{"formula": "CaRh₂Sn", "sg": "P4/mmm, No. 123", "xc": "r2SCAN meta-GGA", "N(EF) [per eV per atom]": 0.21}
{"formula": "AsNbZr", "sg": "Pmmn, No. 59", "xc": "r2SCAN meta-GGA", "N(EF) [per eV per atom]": 0.52}
{"formula": "Ru₅SiV₄", "sg": "P4/mmm, No. 123", "xc": "r2SCAN meta-GGA", "N(EF) [per eV per atom]": 0.87}
{"formula": "Si₄Ti₂Y", "sg": "Immm, No. 71", "xc": "r2SCAN meta-GGA", "N(EF) [per eV per atom]": 0.47}
{"formula": "CoZn₃Zr", "sg": "P2₁/m, No. 11", "xc": "r2SCAN meta-GGA", "N(EF) [per eV per atom]": 0.49}
{"formula": "As₂Bi₃La₆Se", "sg": "C2/m, No. 12", "xc": "r²SCAN+rVV10", "N(EF) [per eV per atom]": 0.24}
{"formula": "AuCaSi₂Zn", "sg": "I4̄m2, No. 119", "xc": "r2SCAN meta-GGA", "N(EF) [per eV per atom]": 0.20}
{"formula": "CNa₂NiO₇P", "sg": "P1, No. 1", "xc": "r²SCAN+U", "N(EF) [per eV per atom]": 0.15}
{"formula": "IrPtRuV", "sg": "Pmmm, No. 47", "xc": "r2SCAN meta-GGA", "N(EF) [per eV per atom]": 0.43}
{"formula": "BaSr", "sg": "P63/mmc", "xc": "r2SCAN meta-GGA", "N(EF) [per eV per atom]": 0.79}
{"formula": "Pt2GeSi", "sg": "Pmc21", "xc": "r2SCAN meta-GGA", "N(EF) [per eV per atom]": 0.22}
{"formula": "HfPu₃Rb₄S₈", "sg": "R3̄m, No. 166", "xc": "r²SCAN+rVV10", "N(EF) [per eV per atom]": 0.53}
{"formula": "Sc5Cl8", "sg": "C2/m", "xc": "r²SCAN+rVV10", "N(EF) [per eV per atom]": 0.22}
{"formula": "In₈Nd₄Ni₇", "sg": "Cmmm, No. 65", "xc": "r2SCAN meta-GGA", "N(EF) [per eV per atom]": 0.50}
{"formula": "Y2C2Se", "sg": "C2/c", "xc": "r2SCAN meta-GGA", "N(EF) [per eV per atom]": 0.25}
{"formula": "Ca₂Ir", "sg": "C2/m, No. 12", "xc": "r2SCAN meta-GGA", "N(EF) [per eV per atom]": 0.28}
{"formula": "Cu₂Y₅", "sg": "C2/c, No. 15", "xc": "r2SCAN meta-GGA", "N(EF) [per eV per atom]": 0.85}
{"formula": "Ba₄I₄S", "sg": "C2/m, No. 12", "xc": "r²SCAN+rVV10", "N(EF) [per eV per atom]": 0.52}
{"formula": "InNi₈Zr₃", "sg": "R3m, No. 160", "xc": "r2SCAN meta-GGA", "N(EF) [per eV per atom]": 0.69}
{"formula": "Ba₃Zn₅", "sg": "C2/m, No. 12", "xc": "r2SCAN meta-GGA", "N(EF) [per eV per atom]": 0.57}
{"formula": "ordered Mg₁.₅Zn₃.₅Al", "sg": "R3̄m, No. 166", "xc": "r2SCAN meta-GGA", "N(EF) [per eV per atom]": 0.24}
{"formula": "AgRh₂Zn₃", "sg": "Cmmm, No. 65", "xc": "r2SCAN meta-GGA", "N(EF) [per eV per atom]": 0.14}
{"formula": "Y2Cu2Ge3", "sg": "Cmcm", "xc": "r2SCAN meta-GGA", "N(EF) [per eV per atom]": 0.22}
{"formula": "Ca2Ag3GaSn4", "sg": "P-4m2", "xc": "r2SCAN meta-GGA", "N(EF) [per eV per atom]": 0.22}
{"formula": "ordered Hf₀.₅Zr₀.₅Al₃", "sg": "I4mm, No. 107", "xc": "r2SCAN meta-GGA", "N(EF) [per eV per atom]": 0.26}
{"formula": "InY₃", "sg": "I4/mmm, No. 139", "xc": "r2SCAN meta-GGA", "N(EF) [per eV per atom]": 0.70}
{"formula": "CrNbRuV", "sg": "P4mm, No. 99", "xc": "r2SCAN meta-GGA", "N(EF) [per eV per atom]": 0.55}
{"formula": "Sc6Ir5Zn", "sg": "Immm", "xc": "r2SCAN meta-GGA", "N(EF) [per eV per atom]": 0.37}
{"formula": "C₃Hf₂Ti₂", "sg": "C2/m, No. 12", "xc": "r2SCAN meta-GGA", "N(EF) [per eV per atom]": 0.34}
{"formula": "NaNiUS4", "sg": "P21/m", "xc": "r2SCAN meta-GGA", "N(EF) [per eV per atom]": 0.40}
{"formula": "Ga₄Ti₂Y", "sg": "I4/mmm, No. 139", "xc": "r2SCAN meta-GGA", "N(EF) [per eV per atom]": 0.51}
{"formula": "Ga₂La₆Pt", "sg": "P6̄2m, No. 189", "xc": "r2SCAN meta-GGA", "N(EF) [per eV per atom]": 0.67}